Computed values

crystal	symmetry	theory	reflectivity for light of wavelength 450 nm [%]	reflectivity for light of wavelength 550 nm [%]	reflectivity for light of wavelength 633 nm [%]	reflectivity for light of wavelength 650 nm [%]
MgGaAl	F-43m	r²SCAN	76	61	56	56
AuGeTe	Pca21	r²SCAN	55	55	59	59
NbFeP	Pnma	r²SCAN	52	56	58	58
Sr3Y3MgTe8	R-3m	r²SCAN+rVV10	30	22	20	20
Ca2Pd5Cu2Ag	P4/mbm	r²SCAN	51	55	58	57
SrIrPtGa2	P4/nmm	r²SCAN	55	62	61	61
ZrNiPt2	I4/mmm	r²SCAN	55	50	48	48
NbNiAu	C2/m	r²SCAN	55	55	56	56
Ta2V3Mn	R-3m	r²SCAN	64	62	64	63
La4PtPSe2	P2/m	r²SCAN+rVV10	27	24	18	21
Nb6CP2	C2/m	r²SCAN	53	54	56	57
La3Pd3Au2	P-62m	r²SCAN	40	38	41	41
Sr2Ir3CuAs4	P-4m2	r²SCAN	36	42	53	56
SrPt2AlSi	P4/nmm	r²SCAN	49	58	68	69
MgIrPtB	Amm2	r²SCAN	44	52	57	56
Sr2Pd4In3Ge	P-4m2	r²SCAN	51	71	76	76